{"compound": "(212)-oriented YZrRu2 surface", "space_group": "P4/mmm", "method": "r2SCAN+rVV10", "surface energy [J/m²]": 2.38}
{"compound": "Sr3CaSi8", "space_group": "R32", "system": "(01-12) surface", "method": "DFT (r2SCAN)", "surface energy [J/m²]": 0.83}